Computed values

1. trigonal PdO₂ (P3̄m1, no. 164): r2SCAN volume 11.8 Å³ per atom
2. trigonal Ge₂Sb₂Se₅ (P3̄m1, no. 164), electrons: r2SCAN+SOC (remark: The undoped crystal's own electrons and holes change the coefficient by 10 μV/K or more up to 10¹⁹ per cm³ at 600 K and up to 10¹⁹ at 900 K, and the second set's often at heavier doping and lower temperature too. Those values, of which some even have their sign reversed, hang on the gap, and on giving electrons and holes the same relaxation time. r2SCAN usually makes a gap too narrow. HSE06 gives these bands a gap of 0.38 eV) Seebeck coefficient at 600 K (doping 1e+18 per cm³) -120 μV/K, Seebeck coefficient at 600 K (doping 1e+19 per cm³) -255 μV/K, Seebeck coefficient at 600 K (doping 1e+20 per cm³) -147 μV/K
3. hexagonal CoRe₃Er₂ (P6₃/mmc, no. 194): r2SCAN shear modulus 61 GPa, Young's modulus 164 GPa
4. Nb2Ni3S8 (Pbam): r2SCAN shifted to the HSE06 gap refractive index at 589 nm (along a) 3.42, refractive index at 589 nm (along b) 3.31, refractive index at 589 nm (along c) 4.14
5. Pd2Au2Cu (C2/m): EAM (force field) volume 15.1 Å³ per atom
6. NiAl4 (C2/c): r2SCAN resistivity times mean free path along worst axis 23.1 ×10⁻¹⁶ Ω m²
7. orthorhombic ordered Sr₀.₇₅Ca₀.₂₅Se (Cmmm, no. 65), holes: r2SCAN+SOC highest power factor over relaxation time (300 K) 6.2 ×10¹⁰ W/(m K² s), highest power factor over relaxation time (600 K) 17 ×10¹⁰ W/(m K² s), highest power factor over relaxation time (900 K) 32 ×10¹⁰ W/(m K² s)
8. rhombohedral LuRbS₂ (R3̄m, no. 166): r2SCAN+rVV10 shifted to the HSE06 gap refractive index at 589 nm (across c) 2.29, refractive index at 589 nm (along c) 2.19
9. rhombohedral ZnTiWP₃O₁₂ (R3c, no. 161): r2SCAN+U nearest neighbours (P–O) 1.49 Å, nearest neighbours (Ti–O) 1.89 Å, nearest neighbours (W–O) 2.04 Å, nearest neighbours (Zn–O) 2.13 Å
10. La2SiO4Te (Pbcm): r2SCAN electron Frohlich coupling 5.77, hole Frohlich coupling 3.12, hole polaron binding 123 meV, mean longitudinal polar phonon 37 meV
11. Sr2CuIn (Amm2): r2SCAN reflectance (450 nm) 49 %, reflectance (550 nm) 54 %, reflectance (633 nm) 54 %, reflectance (650 nm) 56 %
12. triclinic EuLiP₃O₉ (P1̄, no. 2): r2SCAN distance to the next valence band of its spin 0.00 eV
13. RbHgScCl6 (P-31c): r2SCAN+rVV10 volume 30.5 Å³ per atom
14. hexagonal SnKAs (P6₃mc, no. 186): r2SCAN+rVV10 and r2SCAN (remark: signs depend on the cell's orientation) piezoelectric strain coefficient (d15) -9.3 pC/N, piezoelectric strain coefficient (d31) -2.0 pC/N, piezoelectric strain coefficient (d33) -0.3 pC/N
15. film of SrNbO₃(010) on Sr₂Nb₅O₉(001): r2SCAN+rVV10 work of separation 2.81 J/m², shortest distance across 1.99 Å, contact potential 1.17 eV
16. GaN, pair made of Si incorporated on the Ga sublattice and Mn incorporated on the Ga sublattice: HSE06 binding energy (positive if they attract) (Fermi level at the valence band's top) -0.70 eV, binding energy (positive if they attract) (Fermi level at mid-gap) 0.59 eV, binding energy (positive if they attract) (Fermi level at the conduction band's bottom) 0.59 eV, binding energy (positive if they attract) (between neutral defects) 2.18 eV